DFT results

When TaSiAs (P4/nmm, no. 129) is calculated with PET-OMat-S (machine-learned potential), the cell volume (Z = 2) is 97.96 Å³. When ScSbSe (P4/nmm) is calculated with r2SCAN+SOC, the cell volume (6 atoms) is 146.1 Å³. We ran DFT-r2SCAN on Sr2KRbSb2 (P4mm, no. 99) and found that its cell volume is 271.1 Å³, its number of formula units Z is 1 and its volume per atom is 45.18 Å³. We ran r2SCAN+rVV10 on Ru2NiAl3 (Pmmm) and found that its cell volume (12 atoms) is 152.4 Å³. We ran DFT-HSE06 on CuHg2AlTe4 (Cm) and found that its cell volume is 501.9 Å³, its number of atoms in the cell is 16 and its volume per atom is 31.37 Å³. We ran DFT-PBEsol on CoSi (Pmmn, no. 59) and found that its cell volume is 43.50 Å³, its number of formula units Z is 2 and its volume per atom is 10.87 Å³. When NbTaAg2O6 (C2/c, no. 15) is calculated with MACE-MPA-0 (machine-learned potential), the cell volume is 597.6 Å³ and the number of formula units Z is 4. When MnBiBa3F5 (R-3m, no. 166) is calculated with DFT-r2SCAN, the cell volume (hexagonal axes) is 1365 Å³ and the number of formula units Z is 6. When PtCoHf2 (P2_1/m, no. 11) is calculated with DFT-PBEsol, the cell volume is 134.1 Å³ and the number of atoms in the cell is 8. We ran DFT-PBEsol on YMnB2 (Pnma) and found that its cell volume is 180.5 Å³ and its number of formula units Z is 4. We ran r2SCAN+rVV10 on Sn2SbSe3 (Immm, no. 71) and found that its cell volume is 318.8 Å³ and its number of formula units Z is 2. We ran rVV10 on C10H10FeN4O10 (P-1, no. 2) and found that its cell volume (Z = 1) is 348.2 Å³. When GaMg4Ni5 (P4/m, no. 83) is calculated with DFT-r2SCAN, the cell volume (Z = 1) is 133.3 Å³. We ran PBE+U on NbMnO3 (R3c, no. 161) and found that its cell volume (hexagonal axes) is 363.6 Å³, its number of formula units Z is 6 and its volume per atom is 12.12 Å³. When vacancy-ordered double perovskite WCs2Cl6 (Fm-3m, no. 225) is calculated with r2SCAN+U+rVV10, the cell volume is 1063 Å³ and the number of formula units Z is 4. When In4BN4Sb (R3m, no. 160) is calculated with r2SCAN+rVV10, the cell volume (hexagonal axes) is 493.3 Å³ and the number of formula units Z is 3. We ran PBE+U on Na3Li2FeF8 (R-3m) and found that its cell volume (hexagonal axes) is 542.2 Å³, its number of formula units Z is 3 and its volume per atom is 12.91 Å³. When HgAsP (R3m, no. 160) is calculated with r2SCAN+rVV10, the cell volume (hexagonal axes, Z = 3) is 223.0 Å³. We ran DFT-r2SCAN on Sn2Hg3K2S8 (Aea2, no. 41) and found that its cell volume is 1697 Å³, its number of formula units Z is 4 and its volume per atom is 28.29 Å³. When Ir3Rh (Cmmm, no. 65) is calculated with r2SCAN+SOC, the cell volume is 112.8 Å³ and the number of formula units Z is 2. When NiGe4 (P3_121, no. 152) is calculated with DFT-r2SCAN, the cell volume is 249.7 Å³ and the number of atoms in the cell is 15. When Al3In2RhY3 (P-62m, no. 189) is calculated with SCAN, the cell volume is 193.8 Å³, the number of formula units Z is 1 and the volume per atom is 21.54 Å³. We ran r2SCAN+D3(BJ)-ATM on Bi2O3 (Fdd2, no. 43) and found that its cell volume (40 atoms) is 686.0 Å³. We ran PET-OMat-S (machine-learned potential) on Mg6SSe5 (C2/m, no. 12) and found that its cell volume (24 atoms) is 489.2 Å³ and its volume per atom is 20.38 Å³.